{"compound": "KTl2CrF6", "space_group": "Fm-3m, No. 225", "method": "r²SCAN+U", "saturation magnetization [T]": 0.21}
{"compound": "LiZnVF6", "space_group": "P321, No. 150", "method": "r²SCAN+U", "saturation magnetization [T]": 0.24}